First-principles data

Formula & Space group & Method & NN Th–S separation [Å] & NN Li–S separation [Å] & NN Rb–S separation [Å] \\
\hline
Rb3LiTh2S6 & C2/m, monoclinic & r2SCAN+rVV10 & 2.80 & 2.88 & 3.28 \\